Computed values

Task: estimate the r²SCAN+rVV10 result for perovskite LaLuO3(100) grown on cubic FeCo(110) (remark: this method missed its lab check).
Answer: electronic permittivity of the film along the normal 4.44